LiNiSn2 (Fm-3m) by r2SCAN+rVV10 -> density ρ 7.35 g/cc, cohesive energy Ec 3.48 eV/atom, electronic density of states at the Fermi level N(EF) 0.43 per eV per atom
BeZn3Se4 (P-43m) by PET-OMAD-S (machine-learned potential) -> transverse sound velocity vt of the polycrystalline aggregate 2.546 km s⁻¹, Debye temperature derived from elastic moduli 306.6 K